Calculated properties

* intermetallic NdRe2 (P63/mmc): r2SCAN modulus of rigidity 21.9 GPa, Young's modulus 63.3 GPa, Poisson's ratio 0.45, mass density 14.7 g/cm³, B 195 GPa, universal anisotropy factor A_U 1.6
* intermetallic Ni2RuIr2 (Immm): r2SCAN N(E_F) with SOC 1.21 per eV per atom, cohesive energy E_c including the spin-orbit interaction 5.58 eV per atom
* intermetallic K3Au (Pnma): r2SCAN+rVV10 mass density 2.91 g/cm³, E_hull (compound itself excluded from the hull) 34 meV atom⁻¹, cohesion energy 1.76 eV per atom, N(E_F) 0.33 per eV per atom
* calcium zinc tantalum nitride (Ca4ZnTa3N8) (R-3m): r2SCAN N(E_F) with SOC 0.14 per eV per atom, cohesive energy E_c including the spin-orbit interaction 5.68 eV per atom
* copper oxide (Cu2O) (Pn-3m), zinc–hydrogen complex (Zn_Cu–H_i): HSE06 (remark: shallow levels aren't counted) most positive stable charge state 2 e, most negative thermodynamically stable charge state -1 e
* AgCd2AlSe4 (I-42m): r2SCAN+rVV10 in-plane electron effective mass m*_ab 0.14 m₀, electron effective mass along c 0.14 m₀
* rubidium scandium indium bromide (RbScIn2Br6) (R-3): r2SCAN with spin–orbit coupling hole-band spin splitting 0.00 meV, valence-band spin-splitting coefficient α 0.00 eV Å, conduction-electron spin splitting 0.00 meV, spin-splitting parameter α of the conduction band 0.00 eV Å
* intermetallic CsLi2AcBi2 (P-3m1): r2SCAN shifted to the HSE06 gap with spin–orbit coupling calculated onset energy in excess of the band gap E_g 0.34 eV, direct optical absorption onset E_onset at 10 μm⁻¹ 1.39 eV, direct optical absorption coefficient α at λ = 589 nm 29 per μm, limiting efficiency of a 0.5-micrometre-thick solar cell based on the direct absorption spectrum 14.3 %
* Ruddlesden-Popper SrLa2Al2O7 (I4/mmm), interstitial H, in the growth that favours it most: r2SCAN with HSE06 band edges E_form (E_F at midgap) 1.10 eV
* Rb4HI3 (P2/c): r2SCAN+rVV10 mean Bader charge on rubidium atoms 0.81 e, mean Bader charge on hydrogen atoms -0.80 e, mean Bader charge on iodine atoms -0.82 e
* MgTiFe4 (F-43m), Ag substituting for Mg, 1 in 4: r2SCAN+rVV10 (remark: doubtful: it includes the strain energy of another functional's geometry) substitution energy E_sub 0.22 eV
* indium selenide (In2Se3) (Imm2): GW (G0W0 from r2SCAN) calculated energy band gap 1.41 eV [experiment: In2Se3 (α): band gap = 1.2 eV]